Computed values

LiAg2VO4 in Pc; r2SCAN+rVV10; unit-cell volume (Z = 2) 207.0 Å³
Na5Cd12In12 in I-43m, no. 217; DFT (r2SCAN); volume of the unit cell (58 atoms) 1395 Å³; volume per atom 24.05 Å³
BaCaZn2Ag2 in P-3m1, no. 164; hybrid DFT (HSE06); unit cell volume (6 atoms) 158.9 Å³; volume per atom 26.48 Å³
Sc2Tc3Si in P6_3/mmc, no. 194; DFT (r2SCAN); unit cell volume (Z = 2) 195.8 Å³
HfZr2Sn in P4/mmm, no. 123; DFT (r2SCAN); unit-cell volume (4 atoms) 88.16 Å³
ZrMnRhGe in F-43m, no. 216; hybrid DFT (HSE06); volume of the unit cell 233.2 Å³; number of atoms in the cell 16
Rb6Te2Se in Immm, no. 71; DFT-PBEsol; unit cell volume (18 atoms) 850.6 Å³
GeSiO4 in I4_1md, no. 109; DFT-PBE; unit cell volume 214.7 Å³; number of formula units Z 4
Ba2SnZrO6 in P4/mmm, no. 123; DFT-PBE; conventional cell volume (Z = 1) 151.7 Å³
GeS2 in P42/mnm; DFT-PBE; cell volume 125.1 Å³; number of atoms in the cell 6
SrMn2As2 in P-3m1, no. 164; DFT-PBE (remark: not the ground state; doubtful); volume of the conventional unit cell 109.4 Å³; number of formula units Z 1
Tc2H in P-3m1, no. 164; DFT (r2SCAN); cell volume (3 atoms) 30.24 Å³; volume per atom 10.08 Å³
Fr4ClBr3 in Pm-3m, no. 221; hybrid DFT (HSE06); unit-cell volume 408.8 Å³; number of formula units Z 1
ZnTiO3 in P-1, no. 2; rigid-ion Morse (force field); conventional cell volume 140.8 Å³; number of formula units Z 2
Sr4SbPBr2 in I-4m2, no. 119; PET-OMAD-S (machine-learned potential); conventional cell volume (16 atoms) 522.4 Å³; volume per atom 32.65 Å³
ZrSi in Fm-3m; DFT-PBEsol; volume of the conventional unit cell (Z = 4) 152.6 Å³
Zr4Cu3 in P6/mmm, no. 191; DFT-PBE; unit cell volume 125.7 Å³; number of formula units Z 1; volume per atom 17.96 Å³
La3Ga2Ge4 in C2/m, no. 12; DFT-PBEsol; conventional cell volume 411.9 Å³; number of atoms in the cell 18; volume per atom 22.88 Å³
Li2TaNbO6 in Imm2, no. 44; DFT-PBEsol; conventional cell volume (20 atoms) 246.0 Å³
PbCdSn2Te4 in P2/m, no. 10; DFT (r2SCAN); unit-cell volume 255.1 Å³; number of atoms in the cell 8
NbMo2 in I4/mmm, no. 139; DFT-PBEsol; unit-cell volume 95.90 Å³; number of formula units Z 2
K3AuI2 in I4/mmm; DFT-PBEsol; conventional cell volume (12 atoms) 493.6 Å³
Kr in P63/mmc; PET-MAD-S 1.6+D3(BJ) (machine-learned potential); unit cell volume (2 atoms) 94.02 Å³
ZrFe4P2 in P4_2/mnm, no. 136; DFT-PBEsol; volume of the unit cell 162.8 Å³; number of atoms in the cell 14
Al3As2Sb in I-4m2; AM05; unit cell volume (12 atoms) 300.6 Å³
Fe2AlB2 in Cmmm; SevenNet-l3i5 (machine-learned potential); unit cell volume (Z = 2) 92.45 Å³
BeAg2SnSe4 in I-4, no. 82; PET-OMat-S (machine-learned potential); unit cell volume 402.4 Å³; number of formula units Z 2
Cd3ZnSTe3 in R3m, no. 160; DFT-PBEsol; unit-cell volume (hexagonal axes) 723.4 Å³; number of formula units Z 3
ZrVMo2N4 in P-1, no. 2; DFT (r2SCAN); cell volume (Z = 2) 163.7 Å³
Nb2W4C3N3 in P3m1, no. 156; DFT-PBEsol; volume of the conventional unit cell 125.3 Å³; number of atoms in the cell 12
Hf2N in P-3m1; r2SCAN+SOC; unit-cell volume 46.39 Å³; number of formula units Z 1
CuAu-ordered GaInSb2; TPSS; unit-cell volume (4 atoms) 130.5 Å³